According to r2SCAN meta-GGA, rhombohedral Li7N2Cl (space group R-3m, no. 166) has a unit cell volume (hexagonal axes) of 354.6 Å³ and a number of atoms in the cell of 30. At the PBE+U level, cubic Eu4NiGa12 (space group Im-3m, no. 229) shows a unit cell volume (Z = 2) of 695.6 Å³. According to MACE-MPA-0 (machine-learned potential), monoclinic La2AlLuO6 (space group Pm, no. 6) has a unit cell volume (Z = 1) of 169.5 Å³. According to r2SCAN meta-GGA, orthorhombic beryllium silicon nitride (BeSiN2) (space group Pna2_1, no. 33) has a unit cell volume of 271.4 Å³ and a number of formula units Z of 8. At the r2SCAN meta-GGA level, tetragonal Al2SiSe (space group I-42d, no. 122) shows a unit cell volume of 373.8 Å³ and a number of atoms in the cell of 16. According to HSEsol, trigonal Ta6C (space group P-31m, no. 162) has a unit cell volume (7 atoms) of 114.4 Å³ and a volume per atom of 16.35 Å³. According to EAM (force field), orthorhombic FePt2Ni (space group Cmmm, no. 65) has a unit cell volume of 101.8 Å³, a number of atoms in the cell of 8 and a volume per atom of 12.72 Å³. According to MACE-MPA-0 (machine-learned potential), monoclinic Ta4Pd3Au (space group Pm, no. 6) has a unit cell volume (Z = 1) of 135.4 Å³. At the rev-vdW-DF2 level, tetragonal indium monobismuthide (InBi) (space group P4/nmm, no. 129) shows a unit cell volume (Z = 2) of 121.6 Å³. According to r²SCAN+rVV10, cubic Mg2SiS4 (space group Fd-3m, no. 227) has a unit cell volume (56 atoms) of 1042 Å³. At the r2SCAN meta-GGA level, trigonal LaAgZnSb2 (space group P3m1, no. 156) shows a unit cell volume of 135.8 Å³, a number of atoms in the cell of 5 and a volume per atom of 27.16 Å³. At the SevenNet-l3i5 (machine-learned potential) level, tetragonal Cs4RbAgO2Se (space group P4/mmm, no. 123) shows a unit cell volume (9 atoms) of 342.4 Å³.